Simulation summary

compound, theory, remark, inverse interface capacitance with frozen ions [m²/F], added equivalent oxide thickness with frozen ions [Å]
"Fm-3m ZrO2(110), distorted by relaxation, on P-6m2 WC(11-20)", r2SCAN+rVV10, an idealized interface; this method failed its lab check, -0.6, -0.2
SiO2(101) [P41212] deposited on 1L MoSe2, r2SCAN+rVV10, an idealized interface; this method failed its lab check, -1.6, -0.6
BN(110) [F-43m] deposited on 1L SnS2, r2SCAN+rVV10, an idealized interface; this method failed its lab check, 12.3, 4.2
YScO3(100) [Pnma] deposited on Pd(110) [Fm-3m], r2SCAN+rVV10, an idealized interface; this method failed its lab check, 0.1, 0.0